Calculated properties

| Compound | Symmetry | System | Functional | Remark | Result |
|---|---|---|---|---|---|
| PtCrSnO6 | P42nm, tetragonal | - | r2SCAN shifted to the HSE06 gap | - | calculated onset above band gap 0.06 eV; onset of direct absorption at 10 per μm 1.65 eV; direct absorption at 589 nm 44 per μm; efficiency of an ideal solar cell 0.5 μm thick by direct absorption 28.8 % |
| Sr4In2Ga | R-3m | - | r²SCAN | - | net magnetic moment 0.14 μB per atom |
| Bi4MnFe3O12 | P1, triclinic | - | r2SCAN+U | - | net magnetic moment 0.05 μB per atom |
| ordered CoSn1.5Ge0.5 | Pn-3m, cubic | - | r²SCAN | - | volume 18.2 Å³ per atom |
| Mg6NiMnO8 | P4/mmm | at 300 K | r2SCAN+U | - | lattice thermal conductivity 26 W/(m K); isotopically pure lattice thermal conductivity 27 W/(m K); lattice thermal conductivity in 100 nm grains 12 W/(m K); lattice thermal diffusivity 7.9 mm²/s; isochoric heat capacity 3.33 MJ/(m³ K); heat capacity weighted anharmonic linewidth percent of frequency 1.1 |
| MoGa3 | C2/m | - | r²SCAN | - | absorption of a small sphere in water (400 to 700 nm) 5.6 μm²/μm³; absorption of a small sphere in water (700 to 1350 nm) 1.8 μm²/μm³ |
| Ga4N3P | - | (11-20) thin film, about 8 Å thick (on the ordered crystal's own axes), with As for the outermost P | HSE12 | - | calculated band gap 1.53 eV |
| KAu(IO3)4 | C2, monoclinic | vacancy on the oxygen sublattice (VO), site 4c at 0.03 0.43 0.2 | HSE | further charges may be stable | transition level above valence band (+2/0) 1.76 eV; transition level below conduction band (+2/0) 1.97 eV |